compound; space group; functional; result
intermetallic TiV2Cr2; Cmcm; r²SCAN; "average partial charge on titanium by Bader partitioning 0.98 e; average partial charge on vanadium by Bader partitioning 0.17 e; average partial charge on chromium by Bader partitioning -0.66 e"
intermetallic YSc2Rh; Pnma; r²SCAN; "average partial charge on yttrium by Bader partitioning 1.20 e; average partial charge on scandium by Bader partitioning 0.93 e; average partial charge on rhodium by Bader partitioning -3.05 e"
actinium rhodium chloride Ac2RhCl; R-3m; r2SCAN+rVV10; "average partial charge on actinium by Bader partitioning 1.52 e; average partial charge on rhodium by Bader partitioning -2.11 e; average partial charge on chlorine by Bader partitioning -0.92 e"
intermetallic CuAg3Zn12; P4/mmm; r²SCAN; "average partial charge on copper by Bader partitioning -0.19 e; average partial charge on silver by Bader partitioning -0.37 e; average partial charge on zinc by Bader partitioning 0.11 e"
TiGeSi; C2/c; r²SCAN; "average partial charge on titanium by Bader partitioning 1.27 e; average partial charge on germanium by Bader partitioning -0.61 e; average partial charge on silicon by Bader partitioning -0.65 e"
Zr4NiGa; I422; r²SCAN; "average partial charge on zirconium by Bader partitioning 0.72 e; average partial charge on nickel by Bader partitioning -1.40 e; average partial charge on gallium by Bader partitioning -1.47 e"
Cs2GeOS2; C2/m; r2SCAN+rVV10; "average partial charge on cesium by Bader partitioning 0.82 e; average partial charge on germanium by Bader partitioning 1.82 e; average partial charge on oxygen by Bader partitioning -1.30 e; average partial charge on sulfur by Bader partitioning -1.08 e"
gadolinium silver silicide Gd2AgSi3; Imm2; r²SCAN; "average partial charge on gadolinium by Bader partitioning 1.53 e; average partial charge on silver by Bader partitioning -0.92 e; average partial charge on silicon by Bader partitioning -0.71 e"